{"compound": "CuCdGaS3", "space_group": "Cm", "system": "P1 order with 57% unlike pairs", "method": "r²SCAN+D3(BJ)", "atomic volume [Å³/atom]": 20.4}
{"compound": "RhCo2Ta", "space_group": "P4/mmm", "method": "r2SCAN meta-GGA", "remark": "metallic, and in good metals electrons carry most of the heat", "Pugh's ratio B/G": 2.14, "longitudinal sound velocity v_L [km s⁻¹]": 5.34, "speed of sound (transverse waves) [km s⁻¹]": 2.86, "mean sound velocity v_m [km s⁻¹]": 3.20, "Debye temperature θ_D [K]": 405, "κ_min [W/mK]": 1.1}
{"compound": "Cu2BaSi", "space_group": "Cmcm", "method": "r2SCAN meta-GGA", "volume-normalized absorption cross section of a small nanosphere in water (400–700 nm) [μm²/μm³]": 22, "volume-normalized absorption cross section of a small nanosphere in water (700–1350 nm) [μm²/μm³]": 8.5}
{"compound": "UPb2O5", "space_group": "C2/c", "method": "HSE06+D3", "computed direct band gap [eV]": 3.22, "computed band gap including spin-orbit coupling [eV]": 2.92, "D_calc [g cm⁻³]": 9.46, "E_compound − E_competing phases [meV atom⁻¹]": 16}
{"compound": "GaP(110) with an Al overlayer", "method": "r2SCAN meta-GGA", "specific interfacial energy [J m⁻²]": 0.482}
{"compound": "ordered Ga0.8Al0.2P", "space_group": "Imm2", "method": "GGA-PBEsol", "bulk elastic modulus [GPa]": 85}
{"compound": "Au4SnIn", "space_group": "Cmmm", "method": "r²SCAN+SOC", "computed band gap [eV]": 0.00}
{"compound": "chalcopyrite CuAlSe2", "space_group": "I-42d", "system": "(102) surface, ending in CuAlSe2 over CuAlSe2", "method": "r2SCAN meta-GGA", "E_surf [J m⁻²]": 0.53}
{"compound": "Nb6Ta5Sb", "space_group": "Immm", "method": "r2SCAN meta-GGA", "Ta 5d PDOS at E_F (states/eV/Ta atom)": 0.96, "Nb 4d PDOS at E_F (states/eV/Nb atom)": 1.14, "Sb 5s PDOS at E_F (states/eV/Sb atom)": 0.060, "Sb 5p PDOS at E_F (states/eV/Sb atom)": 0.18}
{"compound": "R-diniobium pentoxide", "space_group": "C2/m", "system": "negative charge carriers (e⁻)", "method": "r²SCAN + SOC", "Seebeck coefficient α for a doping density of 1e+18/cm³ at room temperature [uV/K]": -469, "Seebeck coefficient α for a doping density of 1e+19/cm³ at room temperature [uV/K]": -275, "Seebeck coefficient α for a doping density of 1e+20/cm³ at room temperature [uV/K]": -109, "Seebeck coefficient α for a doping density of 1e+21/cm³ at room temperature [uV/K]": -43}
{"compound": "PtCl3I", "space_group": "C2/m", "system": "+2.4% biaxial strain in the (001) plane", "method": "PET-MAD-S 1.6+D3(BJ) (machine-learned potential)", "atomic volume [Å³/atom]": 25.2}
{"compound": "SrHfO3(010) on a tetragonal BaTiO3(100) substrate", "method": "r²SCAN+rVV10", "interface separation energy [J m⁻²]": 3.10, "minimum distance across the interface d_min [Å]": 1.92, "dipole-induced potential shift at the interface [eV]": -2.83}
{"compound": "In6PdBa", "space_group": "P4/mmm", "method": "r2SCAN meta-GGA", "energy below which phonons contribute half of the electrical resistivity at 77 K [meV]": 8.2}
{"compound": "Ta4Cu2O11", "space_group": "C2/c", "method": "r²SCAN+U", "bulk elastic modulus [GPa]": 197}
{"compound": "chalcopyrite zinc germanium diphosphide", "space_group": "I-42d", "method": "vdW-DF2", "formation energy [eV per atom]": -0.24, "experiment": "formation enthalpy -96.7 kJ/mol"}
{"compound": "a-Ge26Se64Sn10", "method": "r²SCAN+rVV10", "remark": "a learned potential made the glass; this method failed its lab check; its conductivities tend to be low", "k_AF (T = 100 K) [W/mK]": 0.135, "k_AF (T = 150 K) [W/mK]": 0.145, "k_AF (T = 200 K) [W/mK]": 0.149, "k_AF (T = 250 K) [W/mK]": 0.151, "k_AF (T = 400 K) [W/mK]": 0.153, "k_AF (T = 500 K) [W/mK]": 0.154}
{"compound": "GaIrRhV", "space_group": "I-4m2", "method": "r2SCAN meta-GGA", "Ga-site V_zz [×10²¹ V/m²]": 0.98, "asymmetry parameter of the electric field gradient at Ga": 0.34, "Ga NQCC (absolute value) [MHz]": 4.03, "maximum gallium nuclear quadrupole resonance (NQR) frequency [MHz]": 2.06}
{"compound": "Al4NiSr", "space_group": "Pmma", "method": "r2SCAN meta-GGA", "mean imaginary part of the interband dielectric function from 800 to 2500 nm": 28}
{"compound": "SnHgTl2Cl4", "space_group": "C2/m", "method": "r²SCAN+rVV10", "per-atom electron population of the occupied Tl(6s) states": 1.9, "VBM-referenced center of mass of the occupied Tl 6s partial DOS [eV]": -4.15, "per-atom electron population of the occupied Tl(6p) states": 0.9, "per-atom electron population of the occupied Hg(5d) states": 10, "VBM-referenced center of mass of the occupied Hg 5d partial DOS [eV]": -5.45, "per-atom electron population of the occupied Sn(5s) states": 1.9}
{"compound": "Li8CdTl3", "space_group": "Cm", "method": "r2SCAN meta-GGA", "D(E_F) [per eV per atom]": 0.32}
{"compound": "Pa-3 PtP2(110) on Fd-3m Si(110), fit 3", "method": "r²SCAN+rVV10", "interface separation energy [J m⁻²]": 2.74, "minimum distance across the interface d_min [Å]": 2.25, "dipole-induced potential shift at the interface [eV]": -0.0248}
{"compound": "Mn3Ge", "space_group": "P6_3/mmc", "system": "+1.6% uniaxial strain along [1-100]", "method": "EV93", "computed band gap [eV]": 0.00, "experiment": "unstrained Mn3Ge (phase not stated): band gap 0 eV (a metal, no gap)"}
{"compound": "B13C2(0001) on an InGaN2(010) [wurtzite (10-10)] substrate", "method": "r²SCAN+rVV10", "minimum distance across the interface d_min [Å]": 1.47}
{"compound": "monolayer PbFI stacked on monolayer MoSSe", "method": "r²SCAN+rVV10 with HSE06 band edges", "remark": "this method failed a lab check: barrier for holes", "valence band lineup (MoSSe measured from PbFI) [eV]": 1.365}